Q: What does r²SCAN+U give for CuMoO$_4$-III in P$\bar{1}$?
A: The Λ$_{50}$ (r2SCAN+U phonon BTE, 300 K) is 21.8 nm, the relative weight of four-phonon processes in the scattering of heat-conducting phonons at 300 K (r2SCAN+U Boltzmann transport) is 14.9 % and the normalised phonon thermal conductivity κ$_{ph}$/κ$_{ph}$,bulk at grain size d = 50 nm and T = 300 K (r2SCAN+U) is 64 %.

Task: estimate the r²SCAN+U result for monoclinic Ba$_2$MgCoCr$_2$F$_{14}$ in C2/c.
Answer: Λ$_{50}$ (r2SCAN+U phonon BTE, 300 K) 7.0 nm and relative weight of four-phonon processes in the scattering of heat-conducting phonons at 300 K (r2SCAN+U Boltzmann transport) 16.6 %